DFT results

Within DFT-r2SCAN, ErNi2B2 (erbium nickel boride) (C2/c) is found to have a bulk resistivity times mean free path along the axis where the product is largest of 24.2 ×10⁻¹⁶ Ω m².
In2SnTe4 (indium tin telluride) (I-4) was studied in r2SCAN+SOC (remark: The undoped crystal's own electrons and holes change the coefficient by 10 μV/K or more up to 10¹⁹ per cm³ at 600 K and up to 10¹⁹ at 900 K, and the second set's often at heavier doping and lower temperature too. Those values, of which some even have their sign reversed, hang on the gap, and on giving electrons and holes the same relaxation time. r2SCAN usually makes a gap too narrow. HSE06 gives these bands a gap of 0.66 eV), where its intrinsic Seebeck coefficient along the a axis at room temperature equals 201 uV/K, its intrinsic Seebeck coefficient along the a axis at 600 K equals 124 uV/K, its intrinsic Seebeck coefficient along the a axis at 900 K equals 84 uV/K, its Seebeck coefficient along c at zero doping and T = 300 K equals -725 uV/K, its Seebeck coefficient along c at zero doping and T = 600 K equals -395 uV/K and its Seebeck coefficient along c at zero doping and T = 900 K equals -289 uV/K.
Cr7Te8 (chromium telluride) (C2/m) was studied in DFT-r2SCAN, where its E_f equals -0.42 eV atom⁻¹.
Sr4AsCl5 (C2/m) was studied in r2SCAN+rVV10, where its As 4s orbital occupancy per atom equals 1.8, its band center ε_4s − E_VBM of occupied As states equals -8.77 eV, its As 4p orbital occupancy per atom equals 5.0, its band center ε_4p − E_VBM of occupied As states equals -0.62 eV, its Cl 3p orbital occupancy per atom equals 5.8 and its band center ε_3p − E_VBM of occupied Cl states equals -4.35 eV.
SnVO4 (tin vanadium oxide) (Cmmm) (300 K) was studied in r2SCAN+U, where its 50% thermal conductivity accumulation frequency at 100 nm grain size equals 151 cm-1 and its 90% thermal conductivity accumulation frequency at 100 nm grain size equals 325 cm-1.
A sheet of WMoSSe3 (P2/m) (2 layers) was studied in HSE06+D3, where its cleaving energy equals 0.37 J/m^2.
Within DFT-r2SCAN, ErNiGe2 (erbium nickel germanide) (Cmcm) is found to have an Er 5d orbital occupancy per atom of 2.2, an Er 5d-band center vs. E_F (occupied states) of -3.06 eV, a Ni 3d orbital occupancy per atom of 8.9, a Ni 3d-band center vs. E_F (occupied states) of -2.50 eV, a Ge 4s orbital occupancy per atom of 1.3 and a Ge 4s-band center vs. E_F (occupied states) of -9.40 eV.
A (10-10) slab of ScZrCu2As3 (scandium zirconium copper arsenide) (P63mc) was studied in DFT-r2SCAN, where its surface energy γ equals 0.83 J/m^2.
Within DFT (LDA), In3Zn3Pt2PdZr3 (Imm2) is found to have a density of states within about 0.4 eV of the Fermi energy of 0.383 states/eV per atom.
Ti6O (P-31c) (+1% biaxial strain in the (0001) plane) was studied in r2SCAN-L, where its calculated band-gap energy equals 0.00 eV.
Within DFT-r2SCAN, Zr7N (P63/m) (no spin) is found to have an E_f of -0.51 eV atom⁻¹.
Within DFT-PBEsol, the Hf-Ir-Zn compound Hf2Ir2Zn (P4/mbm) (in the Hf2Co2Zn lattice) is found to have a density of states within about 0.2 eV of the Fermi energy of 0.648 states/eV per atom.
ZnMnP2O7 (P21/c) (at 300 K) was studied in r2SCAN+U, where its median mean free path of heat-carrying phonons equals 27 nm, its thermal-conductivity-weighted median phonon group velocity equals 3.3 km s⁻¹ and its median lifetime of heat-carrying phonons equals 6.7 ps.
Within r2SCAN+rVV10, LaBiIn2Te4 (lanthanum bismuth indium telluride) (P2/m) is found to have a root-mean-square displacement of La along one axis at 298 K of 0.116 Å, a root-mean-square displacement of Bi along one axis at 298 K of 0.152 Å, a root-mean-square displacement of In along one axis at 298 K of 0.161 Å and a root-mean-square displacement of Te along one axis at 298 K of 0.123 Å.
V4GeC2P (P-6m2) was studied in DFT-r2SCAN, where its bulk resistivity times mean free path along the axis where the product is largest equals 12.1 ×10⁻¹⁶ Ω m².
Within DFT-r2SCAN, a (1 0 0) slab of Ba2V2O7 (barium vanadium oxide) (P-1) (outermost layer a half-occupied layer of O, subsurface O) is found to have an out-of-plane displacement of outer oxygen atoms (positive away from the slab centre) of -0.08 Å.
Within r2SCAN+rVV10, amorphous Si66Al34 oxynitride with 45% N (remark: a learned potential made the glass) is found to have a density ρ of 2.91 g/cm3.
the Ni-Rh compound NiRh2 (Immm) was studied in OFR2, where its density ρ equals 11.63 g/cm3 and its electronic DOS g(E_F) equals 1.62 per eV per atom.
Within r2SCAN+rVV10, Ba4SnP4 (P42/nmc) is found to have a V_zz at the P nucleus of 8.60 ×10²¹ V/m² and a P quadrupolar asymmetry parameter η_Q of 0.29.
Within r2SCAN+rVV10, Na2Pb3PaSe6 (sodium lead protactinium selenide) (C2/m) is found to have a local magnetic moment on Pa of 0.99 Bohr magnetons.
Within r2SCAN with HSE06 band edges, Cl on O's site in MgTa2O6 (Pbcn) (site 8d at 0.08 0.12 0.59) (remark: further charges may be stable) is found to have a full width at half maximum of the emission band at room temperature for hole capture at charge 0 of 0.71 eV.
Within PET-OMAD-S (machine-learned potential), CdSr3C4N8 (R-3m) is found to have a bulk modulus B of 65 GPa.
Within DFT-r2SCAN, Cu2MnSiS4 (Pmn21) is found to have a net spin moment of 0.00 Bohr magnetons per atom.
Within r2SCAN with HSE06 band edges, a missing O atom in NaBa3TaO6 (sodium barium tantalum oxide) (R-3c) (remark: further charges may be stable) is found to have a double donor level (+/2+) above E_v of 3.06 eV, a double donor level (+/2+) below E_c of 1.86 eV, a donor level (0/+) above E_v of 4.14 eV and a donor ionization energy (0/+) of 0.78 eV.
Within DFT-r2SCAN, the Mn-Au-Al compound MnAu5Al2 (Pbam) is found to have an electronic density of states at the Fermi level N(E_F) of 0.23 per eV per atom.
Within r2SCAN+rVV10 with HSE06 band edges, the hexagonal gallium nitride (10-10)/MgO2H2 (0001) heterointerface is found to have a valence band offset E_v(film) − E_v(substrate) of 2.89 eV and a conduction band offset E_c(film) − E_c(substrate) of -0.46 eV.
palmierite-type Nb2Ba3O8 was studied in DFT-r2SCAN, where its first-order pressure coefficient of the electronic gap equals 36.2 meV/GPa, its calculated dE_g/d ln V equals -2.53 eV, its calculated volume deformation potential of the minimum direct band gap equals -3.62 eV and its K equals 69.9 GPa.
Within r2SCAN+rVV10, C10H12BrNO2 (P21) is found to have a density-of-states mass of conduction electrons of 7.9 m_e, an effective conduction band density of states (300 K) of 5.5e+20 cm⁻³, an energy offset of the second conduction band from the first of 0.00 eV, an effective mass of holes of 13 m_e, a valence-band density-of-states effective mass of 15 m_e and an effective density of states in the valence band at room temperature of 1.4e+21 cm⁻³.
Within r2SCAN+rVV10, Gd6Cs2N2Te7 (C2/m) is found to have a net spin moment of 0.00 Bohr magnetons per atom.
Within DFT-HSE06, Cu2HgSiS3Se (Cm) is found to have a calculated band-gap energy of 1.49 eV.
Ta2InC (tantalum indium carbide) (P63/mmc) was studied in DFT-r2SCAN, where its minimum Ta–C interatomic distance equals 2.18 Å and its minimum Ta–In interatomic distance equals 3.02 Å.
C10H10FNO3S (P-1) was studied in DFT-HSE06, where its calculated band-gap energy equals 2.85 eV.